First-principles data

When PtBiTeO6 (P-31c) is calculated with HSE06, the calculated SOC-corrected band gap is 0.00 eV.

We ran HSE06 on MnBeK2Cl6 (R32) and found that its calculated lowest direct bandgap is 5.45 eV.